Computed values

rhombohedral PbO (space group R3m) / HSE06+D3 / unit cell volume (hexagonal axes, Z = 3): 108.5 Å³
GeC (space group P3m1) / PET-MAD-S 1.6+D3(BJ) (machine-learned potential) / unit cell volume: 118.0 Å³ / number of atoms in the cell: 10
tetragonal TlGaF4 (space group P4/mmm) / PET-MAD-S 1.6 (machine-learned potential) / unit cell volume: 91.17 Å³ / number of formula units Z: 1
Ta2WMo3N4 (space group P4mm) / MACE-MPA-0 (machine-learned potential) / unit cell volume (10 atoms): 116.9 Å³ / volume per atom: 11.69 Å³
trigonal Si2SnC (space group P31m) / DFT-r2SCAN / unit cell volume: 208.9 Å³ / number of atoms in the cell: 12
trigonal Mg2CdO3 (space group P-3m1) / MACE-MPA-0 (machine-learned potential) / unit cell volume: 65.65 Å³ / number of atoms in the cell: 6
monoclinic ordered AgInTe1.5Se0.5 (space group Pc) / DFT-PBEsol / unit cell volume: 504.1 Å³ / number of atoms in the cell: 16
hexagonal PtNi2Cu3 (space group P-6m2) / DFT-r2SCAN / unit cell volume (Z = 1): 72.09 Å³